formula & space group & system & method & remark & result \\
\hline
VSi2/InAlP2 (001) & - & - & r²SCAN with HSE06 band edges & this method failed a lab check: a barrier's change between two contacts on one III–V crystal; this method failed a lab check: a barrier's change between two nitrides or other such compounds on Si or Ge & n-type Schottky barrier 1.23 eV; p-type Schottky barrier 1.00 eV \\
YbP5O14 & C2/c & - & DFT (r2SCAN) & - & hull distance 0.0 meV/atom; E_coh 5.41 eV per atom; crystallographic density Dx 3.61 g cm⁻³; ΔHf (incl. SOC) -2.477 eV per atom \\
monoclinic HfO2 & - & vacancy–zirconium complex (Va_Hf–Zr_Hf) & hybrid DFT (HSE06) & the host may rearrange around Zr_Hf–v_Hf(-1) & net magnetic moment of the defect with charge -1 1 μB \\
Cs2ZnSiTe4 & I-42m & - & DFT (r2SCAN) & - & mean atomic volume 37.5 Å^3/atom \\
Na4Al3Si3O12(OH) & R3c & - & G0W0@r²SCAN & - & computed Eg (G0W0) 8.15 eV \\
Co2Ge3O8(100) surface & C2/m & 9.5 Å slab & hybrid DFT (HSE06) & - & computed electronic band gap 3.68 eV \\
Lu5Re2O12 & C2/m & - & hybrid DFT (HSE06) & - & computed minimum vertical gap between the valence and conduction bands 0.62 eV \\
MgLa2Y & P4/mmm & - & hybrid DFT (HSE06) & - & lowest optical phonon frequency at Γ (imaginary shown as negative) -46.50 cm^-1 \\
Ba4GeBi4 & P42/nmc & - & r²SCAN+rVV10 & - & Ba 5d projected DOS at the Fermi level (states/eV per Ba atom) 0.075; Ge 4s projected DOS at the Fermi level (states/eV per Ge atom) 0.048; Ge 4p projected DOS at the Fermi level (states/eV per Ge atom) 0.016; Bi 6s projected DOS at the Fermi level (states/eV per Bi atom) 0.002; Bi 6p projected DOS at the Fermi level (states/eV per Bi atom) 0.19 \\
Ca2Mg2CuP3 & P6_3/mmc & - & DFT (r2SCAN) & - & conduction-band effective mass 0.40 mₑ \\
Li2Tc4O9 & C2/c & - & hybrid DFT (HSE06) & - & computed minimum vertical gap between the valence and conduction bands 2.22 eV \\
Mn5Fe(PO4)6 & P1 & - & r²SCAN+U & - & mean Mn Bader volume 8.7 Å³; mean Fe Bader volume 7.5 Å³; mean P Bader volume 2.8 Å³; mean O Bader volume 15.0 Å³ \\